Computed values

CrFeC2 [P-6m2]
functional: DFT-r2SCAN
remark: another spin order may be lower
magnetic moment: 3.73 μB/formula unit

Ti2CBi [P63/mmc]
functional: r2SCAN+rVV10
magnetic moment: 0.00 μB/formula unit